Calculated properties

* Sc5CoAl4 (P4/mmm): r2SCAN (remark: metallic, and in good metals electrons carry most of the heat) ratio of bulk modulus to shear modulus 1.81, speed of sound (longitudinal) 6.47 km s⁻¹, v_t 3.65 km s⁻¹, average speed of sound 4.06 km s⁻¹, characteristic Debye temperature Θ 457 K, κ_min 1.1 W/(m·K)
* ScZr2Cu2 (P4/mbm): r2SCAN (remark: metallic, and in good metals electrons carry most of the heat) ratio of bulk modulus to shear modulus 3.43, speed of sound (longitudinal) 4.90 km s⁻¹, v_t 2.24 km s⁻¹, average speed of sound 2.53 km s⁻¹, characteristic Debye temperature Θ 284 K, κ_min 0.74 W/(m·K)
* CaCoRu2B2 (Cmmm): r2SCAN (remark: metallic, and in good metals electrons carry most of the heat) ratio of bulk modulus to shear modulus 1.90, speed of sound (longitudinal) 6.52 km s⁻¹, v_t 3.62 km s⁻¹, average speed of sound 4.04 km s⁻¹, characteristic Debye temperature Θ 517 K, κ_min 1.4 W/(m·K)
* gadolinium cuprate (I4/mmm): r2SCAN ratio of bulk modulus to shear modulus 2.30, speed of sound (longitudinal) 5.49 km s⁻¹, v_t 2.88 km s⁻¹, average speed of sound 3.22 km s⁻¹, characteristic Debye temperature Θ 411 K, κ_min 1.1 W/(m·K)
* Hf3NiPt2Zn3 (P-62m): r2SCAN (remark: metallic, and in good metals electrons carry most of the heat) ratio of bulk modulus to shear modulus 3.40, speed of sound (longitudinal) 4.13 km s⁻¹, v_t 1.90 km s⁻¹, average speed of sound 2.14 km s⁻¹, characteristic Debye temperature Θ 251 K, κ_min 0.68 W/(m·K)
* Hf2Ni2GaSb (I-42d): r2SCAN ratio of bulk modulus to shear modulus 1.65, speed of sound (longitudinal) 4.98 km s⁻¹, v_t 2.88 km s⁻¹, average speed of sound 3.20 km s⁻¹, characteristic Debye temperature Θ 366 K, κ_min 0.88 W/(m·K)
* Ag2Au4In3 (C2/m): r2SCAN (remark: metallic, and in good metals electrons carry most of the heat) ratio of bulk modulus to shear modulus 4.84, speed of sound (longitudinal) 3.03 km s⁻¹, v_t 1.22 km s⁻¹, average speed of sound 1.38 km s⁻¹, characteristic Debye temperature Θ 151 K, κ_min 0.41 W/(m·K)
* Rb2LiGaF6 (R-3m): r2SCAN ratio of bulk modulus to shear modulus 1.77, speed of sound (longitudinal) 4.37 km s⁻¹, v_t 2.48 km s⁻¹, average speed of sound 2.75 km s⁻¹, characteristic Debye temperature Θ 340 K, κ_min 0.89 W/(m·K)
* Sr3Au4In2 (C2/m): r2SCAN (remark: metallic, and in good metals electrons carry most of the heat) ratio of bulk modulus to shear modulus 3.52, speed of sound (longitudinal) 2.86 km s⁻¹, v_t 1.30 km s⁻¹, average speed of sound 1.46 km s⁻¹, characteristic Debye temperature Θ 146 K, κ_min 0.34 W/(m·K)
* Sr2MgAg3Sb4 (P-4m2): r2SCAN+rVV10 (remark: metallic, and in good metals electrons carry most of the heat) ratio of bulk modulus to shear modulus 2.70, speed of sound (longitudinal) 3.65 km s⁻¹, v_t 1.82 km s⁻¹, average speed of sound 2.04 km s⁻¹, characteristic Debye temperature Θ 204 K, κ_min 0.46 W/(m·K)
* NbPd6Al (P4/mmm): r2SCAN (remark: metallic, and in good metals electrons carry most of the heat) ratio of bulk modulus to shear modulus 2.25, speed of sound (longitudinal) 5.46 km s⁻¹, v_t 2.89 km s⁻¹, average speed of sound 3.23 km s⁻¹, characteristic Debye temperature Θ 391 K, κ_min 1.0 W/(m·K)
* Co5Ga4Al (P4/mmm): r2SCAN (remark: metallic, and in good metals electrons carry most of the heat) ratio of bulk modulus to shear modulus 1.89, speed of sound (longitudinal) 6.04 km s⁻¹, v_t 3.36 km s⁻¹, average speed of sound 3.74 km s⁻¹, characteristic Debye temperature Θ 493 K, κ_min 1.4 W/(m·K)
* Zr2Te4O11Br2 (P-1): r2SCAN+rVV10 ratio of bulk modulus to shear modulus 1.40, speed of sound (longitudinal) 3.81 km s⁻¹, v_t 2.30 km s⁻¹, average speed of sound 2.55 km s⁻¹, characteristic Debye temperature Θ 292 K, κ_min 0.70 W/(m·K)
* Zr6IrPt (I4/mmm): r2SCAN (remark: metallic, and in good metals electrons carry most of the heat) ratio of bulk modulus to shear modulus 2.34, speed of sound (longitudinal) 4.58 km s⁻¹, v_t 2.39 km s⁻¹, average speed of sound 2.67 km s⁻¹, characteristic Debye temperature Θ 291 K, κ_min 0.69 W/(m·K)
* Zr6RhSn2 (P-62m): r2SCAN (remark: metallic, and in good metals electrons carry most of the heat) ratio of bulk modulus to shear modulus 2.14, speed of sound (longitudinal) 5.05 km s⁻¹, v_t 2.71 km s⁻¹, average speed of sound 3.02 km s⁻¹, characteristic Debye temperature Θ 322 K, κ_min 0.74 W/(m·K)
* TiTa2V2B6 (Cmmm): r2SCAN (remark: metallic, and in good metals electrons carry most of the heat) ratio of bulk modulus to shear modulus 1.20, speed of sound (longitudinal) 8.18 km s⁻¹, v_t 5.14 km s⁻¹, average speed of sound 5.66 km s⁻¹, characteristic Debye temperature Θ 790 K, κ_min 2.3 W/(m·K)
* Ag4TeSe5 (I4/m): r2SCAN (remark: metallic, and in good metals electrons carry most of the heat) ratio of bulk modulus to shear modulus 3.03, speed of sound (longitudinal) 3.69 km s⁻¹, v_t 1.77 km s⁻¹, average speed of sound 1.99 km s⁻¹, characteristic Debye temperature Θ 211 K, κ_min 0.51 W/(m·K)
* Y4As3P (Cmmm): r2SCAN (remark: metallic, and in good metals electrons carry most of the heat) ratio of bulk modulus to shear modulus 1.42, speed of sound (longitudinal) 5.56 km s⁻¹, v_t 3.36 km s⁻¹, average speed of sound 3.71 km s⁻¹, characteristic Debye temperature Θ 382 K, κ_min 0.82 W/(m·K)
* CeNiSnH (Pnma): r2SCAN (remark: metallic, and in good metals electrons carry most of the heat) ratio of bulk modulus to shear modulus 1.71, speed of sound (longitudinal) 4.24 km s⁻¹, v_t 2.43 km s⁻¹, average speed of sound 2.70 km s⁻¹, characteristic Debye temperature Θ 313 K, κ_min 0.77 W/(m·K)
* La6P3TeSe2 (C2/m): r2SCAN+rVV10 (remark: metallic, and in good metals electrons carry most of the heat) ratio of bulk modulus to shear modulus 1.78, speed of sound (longitudinal) 4.70 km s⁻¹, v_t 2.66 km s⁻¹, average speed of sound 2.96 km s⁻¹, characteristic Debye temperature Θ 288 K, κ_min 0.59 W/(m·K)
* C12H12Br2CdN2 (C2/c): r2SCAN+rVV10 ratio of bulk modulus to shear modulus 2.37, speed of sound (longitudinal) 3.32 km s⁻¹, v_t 1.72 km s⁻¹, average speed of sound 1.93 km s⁻¹, characteristic Debye temperature Θ 258 K, κ_min 0.76 W/(m·K)
* HfTa3Nb (Cmcm): r2SCAN (remark: metallic, and in good metals electrons carry most of the heat) ratio of bulk modulus to shear modulus 3.67, speed of sound (longitudinal) 4.02 km s⁻¹, v_t 1.80 km s⁻¹, average speed of sound 2.03 km s⁻¹, characteristic Debye temperature Θ 227 K, κ_min 0.60 W/(m·K)
* Dy2B4O9 (P-1): r2SCAN ratio of bulk modulus to shear modulus 1.81, speed of sound (longitudinal) 6.85 km s⁻¹, v_t 3.87 km s⁻¹, average speed of sound 4.30 km s⁻¹, characteristic Debye temperature Θ 613 K, κ_min 1.9 W/(m·K)
* TiNbCu2Ge4 (P4mm): r2SCAN (remark: metallic, and in good metals electrons carry most of the heat) ratio of bulk modulus to shear modulus 1.58, speed of sound (longitudinal) 5.78 km s⁻¹, v_t 3.38 km s⁻¹, average speed of sound 3.75 km s⁻¹, characteristic Debye temperature Θ 453 K, κ_min 1.1 W/(m·K)